Simulation summary

Crystal; Symmetry; System; Functional; Result
Ag2Ta4O11; R-3c; electrons; HSE06 + spin-orbit coupling; "Seebeck coefficient at 300 K (doping 1e+18 per cm³) -435 μV/K; Seebeck coefficient at 300 K (doping 1e+19 per cm³) -250 μV/K; Seebeck coefficient at 300 K (doping 1e+20 per cm³) -150 μV/K; Seebeck coefficient at 300 K (doping 1e+21 per cm³) -83 μV/K"
Sr5CaO6; C2/m; holes; r2SCAN + spin-orbit coupling; "Seebeck coefficient at 300 K (doping 1e+18 per cm³) 705 μV/K; Seebeck coefficient at 300 K (doping 1e+19 per cm³) 508 μV/K; Seebeck coefficient at 300 K (doping 1e+20 per cm³) 319 μV/K; Seebeck coefficient at 300 K (doping 1e+21 per cm³) 165 μV/K"
ordered BaZr0.75Ti0.25O3; P4/mmm; holes; r2SCAN + spin-orbit coupling; "Seebeck coefficient at 300 K (doping 1e+18 per cm³) 743 μV/K; Seebeck coefficient at 300 K (doping 1e+19 per cm³) 545 μV/K; Seebeck coefficient at 300 K (doping 1e+20 per cm³) 347 μV/K; Seebeck coefficient at 300 K (doping 1e+21 per cm³) 154 μV/K"
β-AgVO3; Cm; electrons; r2SCAN + spin-orbit coupling; "Seebeck coefficient at 300 K (doping 1e+18 per cm³) -700 μV/K; Seebeck coefficient at 300 K (doping 1e+19 per cm³) -502 μV/K; Seebeck coefficient at 300 K (doping 1e+20 per cm³) -305 μV/K; Seebeck coefficient at 300 K (doping 1e+21 per cm³) -130 μV/K"
MgPdTeO6; P-31c; holes; r2SCAN + spin-orbit coupling; "Seebeck coefficient at 300 K (doping 1e+18 per cm³) 784 μV/K; Seebeck coefficient at 300 K (doping 1e+19 per cm³) 585 μV/K; Seebeck coefficient at 300 K (doping 1e+20 per cm³) 387 μV/K; Seebeck coefficient at 300 K (doping 1e+21 per cm³) 190 μV/K"
Ag2CdSnTe3S; Cm; holes; HSE06 + spin-orbit coupling; "Seebeck coefficient at 300 K (doping 1e+18 per cm³) 386 μV/K; Seebeck coefficient at 300 K (doping 1e+19 per cm³) 208 μV/K; Seebeck coefficient at 300 K (doping 1e+20 per cm³) 96 μV/K; Seebeck coefficient at 300 K (doping 1e+21 per cm³) 55 μV/K"
KNaO; P4/nmm; electrons; r2SCAN + spin-orbit coupling; "Seebeck coefficient at 300 K (doping 1e+18 per cm³) -370 μV/K; Seebeck coefficient at 300 K (doping 1e+19 per cm³) -183 μV/K; Seebeck coefficient at 300 K (doping 1e+20 per cm³) -54 μV/K"
Li4P2S6; P-3m1; holes; HSE06 + spin-orbit coupling; "Seebeck coefficient at 300 K (doping 1e+18 per cm³) 525 μV/K; Seebeck coefficient at 300 K (doping 1e+19 per cm³) 328 μV/K; Seebeck coefficient at 300 K (doping 1e+20 per cm³) 149 μV/K; Seebeck coefficient at 300 K (doping 1e+21 per cm³) 38 μV/K"